crystal; space group; functional; net moment [μB per formula unit]
D03 Fe3Ga; #225; PBE; 6.17